Computed values

When Nb7LaO12 (P2_1/c, no. 14) is calculated with r²SCAN, the volume of the unit cell (80 atoms) is 997.6 Å³.